Calculated properties

[r²SCAN+U] (001) NiS2O7 surface (P2_1), on: cation: H2O adsorption energy at a metal or metalloid cation site = -1.12 eV, NH3 adsorption energy at a metal or metalloid cation site = -1.59 eV, relative energy of adsorption ΔEad(H2O) − ΔEad(NH3) at a surface metal or metalloid ion = 0.47 eV